| compound | symmetry | case | functional | result |
|---|---|---|---|---|
| Cu3Au3Ta2Te8 | R3m | temperature: 600, bands: hse06, carriers: electrons, doping: 19 | AMSET without the carriers' screening of phonons (r2SCAN's bands fitted to HSE06's, with spin-orbit coupling) | mobility of electrons at 600 K by AMSET 15 cm²/(V s); mobility of electrons at 600 K by AMSET along the second-best axis 14 cm²/(V s); share of polar phonons in the pure crystal's scattering of electrons at 600 K 78 %; rate at which polar phonons scatter electrons in the pure crystal at 600 K 48.4 per ps; mobility with 10¹⁹ electrons per cm³ at 600 K by AMSET 10 cm²/(V s); conductivity with 10¹⁹ electrons per cm³ at 600 K by AMSET 16 S/cm |
| hexagonal Rb3SeS2 | P-62m, hexagonal | - | AMSET without the carriers' screening of phonons (r2SCAN's bands fitted to HSE06's, with spin-orbit coupling) | mobility of electrons at 600 K by AMSET 5 cm²/(V s); peak power factor with electrons at 600 K by AMSET 6.0 μW/(cm K²); Seebeck coefficient with 10¹⁹ electrons per cm³ at 600 K by AMSET -457 μV/K; peak figure of merit with electrons at 600 K for an assumed lattice 0.31; mobility of electrons at 600 K by AMSET along the second-best axis 0.0 cm²/(V s); rate at which polar phonons scatter electrons in the pure crystal at 600 K 712.2 per ps |